Calculated properties

## AsNaSr [Pnma, No. 62]
r2SCAN results
ion-clamped dielectric constant: 7.27

## FNa2 [P-3m1, No. 164]
PBEsol results
in-plane ρ_0 × λ (⊥ c): 19.23 10⁻¹⁶ Ω m²